## Y$_2$MnOs$_3$ (P6$_3$/mmc)
r²SCAN results
E$_{FM}$ − E$_{min}$ (minimum over collinear and non-collinear orders): 60 meV per magnetic atom